Calculated properties

Q: What does DFT-r2SCAN give for ScCoRh2B (space group P4/mmm, #123)?
A: The absorptive part ε2 of the interband dielectric function averaged from 800 to 2500 nm is 21.

Q: What does r²SCAN+rVV10 give for monoclinic thallium indium disulfide?
A: The electron mass 16° off the c-axis is 0.19 mₑ, the electron effective mass along b is 0.34 mₑ and the me* at 16° from the (100) plane normal is 0.40 mₑ.